According to PET-OMAD-S (machine-learned potential), K2CdSnCl6 (R3) has a shear modulus (VRH average) of 7.69 GPa, a Hill-averaged Young's modulus of 21.07 GPa, an elastic constant C11 of 41.99 GPa, an elastic constant C12 of 26.95 GPa, an elastic constant C13 of 22.19 GPa and an elastic constant C33 of 27.75 GPa.

According to MACE-MPA-0 (machine-learned potential), Ti₄InAl (P6̄m2, #187) has a shear modulus (VRH average) of 64.56 GPa, a Hill-averaged Young's modulus of 165.2 GPa, an elastic constant C11 of 223.0 GPa, an elastic constant C12 of 112.2 GPa, an elastic constant C13 of 52.48 GPa and an elastic constant C33 of 245.3 GPa.

At the DFT (PBEsol) level, Ba₂Cu₂ZnO₂S₂ (I4/mmm, #139) shows a shear modulus (VRH average) of 45.40 GPa, a Hill-averaged Young's modulus of 115.5 GPa, an elastic constant C11 of 159.5 GPa, an elastic constant C12 of 73.60 GPa and an elastic constant C13 of 54.43 GPa.

At the PET-OMat-S (machine-learned potential) level, Ga6AlN7 (I-4m2) shows a shear modulus (VRH average) of 108.6 GPa, a Hill-averaged Young's modulus of 268.5 GPa, an elastic constant C11 of 341.4 GPa, an elastic constant C12 of 41.46 GPa, an elastic constant C13 of 125.5 GPa and an elastic constant C33 of 257.5 GPa.